formula; space group; method; energy separation to the next valence band of the same spin [eV]; energy offset to the valence-band maximum of the other spin channel [eV]
rhombohedral CeBr2F; R3m, #160; r²SCAN+rVV10; 1.80; 1.85